## GaIrNb₂ (Pmmm, no. 47)
r²SCAN results
first-neighbor distance r(Nb–Nb): 2.71 Å
Ir–Ga nearest-neighbor distance: 2.76 Å

## Zn₆ZrSc (P-6m2, no. 187)
r²SCAN results
first-neighbor distance r(Zn–Zn): 2.69 Å
Sc–Zn nearest-neighbor distance: 2.80 Å
Zr–Zn nearest-neighbor distance: 2.81 Å

## NaTi2Cl7 (P21/m)
r²SCAN+U+rVV10 results
Ti–Cl nearest-neighbor distance: 2.28 Å
Na–Cl nearest-neighbor distance: 2.79 Å

## Sc4PdTe (Pnma)
r²SCAN results
Sc–Pd nearest-neighbor distance: 2.70 Å
Sc–Te nearest-neighbor distance: 2.96 Å

## UPa₃O₈ (R-3m, no. 166)
r²SCAN results
Pa–O nearest-neighbor distance: 2.27 Å
U–O nearest-neighbor distance: 2.40 Å

## Zn₄PdNi (C2/m, no. 12)
r²SCAN results
Ni–Zn nearest-neighbor distance: 2.57 Å
first-neighbor distance r(Zn–Zn): 2.59 Å
Pd–Zn nearest-neighbor distance: 2.63 Å

## Mg5Pt6Cu (Immm)
r²SCAN results
Mg–Pt nearest-neighbor distance: 2.67 Å
Pt–Cu nearest-neighbor distance: 2.70 Å

## CaY2F8 (C2/m)
r²SCAN results
Y–F nearest-neighbor distance: 2.25 Å
Ca–F nearest-neighbor distance: 2.36 Å

## BaPd5Sb3 (Cmcm)
r²SCAN results
Pd–Sb nearest-neighbor distance: 2.60 Å
Ba–Sb nearest-neighbor distance: 3.59 Å

## CrVB₄ (Immm, no. 71)
r²SCAN results
first-neighbor distance r(B–B): 1.71 Å
Cr–B nearest-neighbor distance: 2.31 Å
V–B nearest-neighbor distance: 2.31 Å

## BeLiCsBr₄ (P2₁/m, no. 11)
r²SCAN+rVV10 results
Be–Br nearest-neighbor distance: 2.15 Å
Li–Br nearest-neighbor distance: 2.52 Å
Cs–Br nearest-neighbor distance: 3.53 Å

## Ni₂La₃BaO₈ (Amm2, no. 38)
r²SCAN+U results
Ni–O nearest-neighbor distance: 1.89 Å
La–O nearest-neighbor distance: 2.33 Å
Ba–O nearest-neighbor distance: 2.55 Å

## Au₂Pd₈Te (Immm, no. 71)
r²SCAN results
Pd–Te nearest-neighbor distance: 2.55 Å
Pd–Au nearest-neighbor distance: 2.74 Å
first-neighbor distance r(Pd–Pd): 2.74 Å

## Sr2Mn(BO3)2 (C2/m)
r²SCAN+U results
B–O nearest-neighbor distance: 1.37 Å
Mn–O nearest-neighbor distance: 2.16 Å
Sr–O nearest-neighbor distance: 2.59 Å

## CuK₂CsF₆ (P2₁/c, no. 14)
r²SCAN results
Cu–F nearest-neighbor distance: 1.89 Å
K–F nearest-neighbor distance: 2.60 Å
Cs–F nearest-neighbor distance: 2.79 Å

## Y₃TbNa₄S₈ (R-3m, no. 166)
r²SCAN results
Y–S nearest-neighbor distance: 2.75 Å
Tb–S nearest-neighbor distance: 2.76 Å
Na–S nearest-neighbor distance: 2.91 Å